VZn2 [I4/mmm] by r2SCAN meta-GGA => g(E_F) 0.31 per eV per atom